First-principles data

compound & space group & method & unit cell volume (8 atoms) [Å³] \\
\hline
W6NiGa & Pm-3 & r²SCAN+rVV10 & 119.5 \\